Calculations on a neutral H vacancy in K3PtH5 [P4/mbm] (site 2b at 0 0 0.5, H-rich) with r2SCAN meta-GGA yield a unrelaxed formation energy of 1.20 eV and a change of net moment of 1 μB.